First-principles data

compound, symmetry, functional, remark, result
SbOCl2Br, C2/m, PET-OMAD-S+D3(BJ) (machine-learned potential), -, unit cell volume (Z = 4) 452.0 Å³
α-lithium nitride, -, DFT-r2SCAN, -, unit cell volume 43.64 Å³; number of atoms in the cell 4
Ga2Al2As3Bi, Fmm2, DFT-PBEsol, -, unit cell volume 791.9 Å³; number of atoms in the cell 32
BaSrGaTaO6, F-43m, DFT-r2SCAN, -, unit cell volume (Z = 4) 508.4 Å³; volume per atom 12.71 Å³
rhombohedral MoNi, "R-3m, rhombohedral", PET-OMat-S (machine-learned potential), -, unit cell volume (hexagonal axes) 80.78 Å³; number of formula units Z 3; volume per atom 13.46 Å³
orthorhombic Rb3Li2I5, "Immm, orthorhombic", DFT-PBEsol, -, unit cell volume (20 atoms) 737.0 Å³; volume per atom 36.85 Å³
Y4SbAs2Te, P2/m, r2SCAN+rVV10, -, unit cell volume 213.8 Å³; number of atoms in the cell 8
ω-titanium, -, DFT (LDA), -, unit cell volume (3 atoms) 47.67 Å³
Magnéli phase V5O9, -, DFT-HSE06, -, unit cell volume (28 atoms) 283.4 Å³; volume per atom 10.12 Å³
trigonal Ga4Se3S, "P3m1, trigonal", SevenNet-l3i5+D3(BJ) (machine-learned potential), -, unit cell volume 189.5 Å³; number of formula units Z 1
cubic Mg2AuCd, "Fm-3m, cubic", DFT-PBEsol, -, unit cell volume (Z = 4) 295.6 Å³
orthorhombic Zr2Au3Ga, "Fmmm, orthorhombic", DFT-r2SCAN, -, unit cell volume 875.5 Å³; number of atoms in the cell 48
TiMoRe2, R3m, DFT-r2SCAN, -, "unit cell volume (hexagonal axes, 24 atoms) 361.0 Å³; volume per atom 15.04 Å³"
YAu2Al2, I4/mmm, DFT-PBEsol, -, unit cell volume 193.2 Å³; number of formula units Z 2
tetragonal CeRh2Ag, "P4/mmm, tetragonal", DFT-PBE, -, unit cell volume 143.9 Å³; number of atoms in the cell 8; volume per atom 17.99 Å³
tetragonal Ga4P3As, "P-4m2, tetragonal", DFT (LDA), -, unit cell volume 161.7 Å³; number of formula units Z 1; volume per atom 20.22 Å³
orthorhombic La2Ag4Zn3In, "Amm2, orthorhombic", PET-OMAD-S (machine-learned potential), doubtful: it relaxed to a cell whose proportions differ from the given one's by over 8%, unit cell volume 425.0 Å³; number of atoms in the cell 20
monoclinic lithium cobalt vanadate (LiCoVO4), "C2/c, monoclinic", r2SCAN+U, -, unit cell volume 562.2 Å³; number of atoms in the cell 56; volume per atom 10.04 Å³
tetragonal Ba3O2, "I4_1md, tetragonal", DFT-r2SCAN, -, unit cell volume (20 atoms) 744.6 Å³
MgZrZnSn, P-1, DFT-r2SCAN, -, unit cell volume (4 atoms) 78.17 Å³
trigonal Ni3Cu5In4, "P-3m1, trigonal", DFT-r2SCAN, -, unit cell volume (Z = 1) 170.4 Å³
C11H12N2O4S, P-1, r2SCAN+rVV10, -, unit cell volume 542.4 Å³; number of atoms in the cell 60
hexagonal magnesium fluoride (MgF2), "P6_3/mmc, hexagonal", PBEsol+D3(BJ), -, unit cell volume (Z = 2) 76.70 Å³; volume per atom 12.78 Å³
trigonal ZnHgSSe, "P3m1, trigonal", HSEsol, -, unit cell volume 94.73 Å³; number of formula units Z 1; volume per atom 23.68 Å³
hexagonal ScCu2N2Cl, "P-6m2, hexagonal", PET-MAD-S 1.6 (machine-learned potential), -, unit cell volume (6 atoms) 76.61 Å³
cubic Sc6Ni8Zn15, "Fm-3m, cubic", DFT-r2SCAN, -, unit cell volume 1670 Å³; number of formula units Z 4
LaBO3, Pnma, HSE06+D3, -, unit cell volume 240.4 Å³; number of formula units Z 4
monoclinic W2CrZn3Al6, "P2_1/m, monoclinic", r2SCAN+rVV10, -, unit cell volume (Z = 2) 346.3 Å³
rhombohedral HfSi2N4, "R3m, rhombohedral", DFT (LDA), -, "unit cell volume (hexagonal axes, 42 atoms) 414.8 Å³"
ZrTi5N6, C2/m, DFT-r2SCAN, -, unit cell volume (24 atoms) 238.8 Å³; volume per atom 9.950 Å³
Rh2O3, R-3c, r2SCAN+D3, -, unit cell volume (hexagonal axes) 315.0 Å³; number of formula units Z 6; volume per atom 10.50 Å³
monoclinic Pd3PtO2Cl4, "C2/m, monoclinic", DFT-HSE06, -, unit cell volume 408.2 Å³; number of formula units Z 2